PET-MAD-S 1.6 (machine-learned potential) run on Ca2AgCuS2F2 [P-4m2] finished: cell volume = 129.4 Å³, number of atoms in the cell = 8
PET-OMAD-S (machine-learned potential) run on MoW3N4 [Amm2] finished: cell volume = 160.8 Å³, number of formula units Z = 2, volume per atom = 10.05 Å³
PBE run on Sc2O3 [R-3c] finished: cell volume (hexagonal axes) = 356.3 Å³, number of formula units Z = 6
PBE+D3(BJ) run on ZnCu3O4 [I4mm] finished: cell volume = 188.9 Å³, number of formula units Z = 2, volume per atom = 11.81 Å³